Computed values

YAg2 in I4/mmm
functional: DFT-r2SCAN
conventional cell volume: 127.4 Å³
number of formula units Z: 2
volume per atom: 21.24 Å³

Br3Cl in Pma2
functional: r²SCAN+D4
unit cell volume (8 atoms): 265.8 Å³
volume per atom: 33.22 Å³

BaIn₂Sb₄ in Pnma
functional: r²SCAN+rVV10
conventional cell volume (28 atoms): 911.7 Å³

Ti2TaGe6 in C222
functional: DFT-PBEsol
volume of the conventional unit cell (18 atoms): 279.9 Å³